Formula; Symmetry; Method; Conventional cell volume (Z = 2) [Å³]
Ca1 Ge2 Pt1 Zn1; I-4m2; PET-OMat-S (machine-learned potential); 191.6